DFT results

Rb3U3ZrS8 (R-3m)
functional: r2SCAN+rVV10
calculated energy gap: 0.0 eV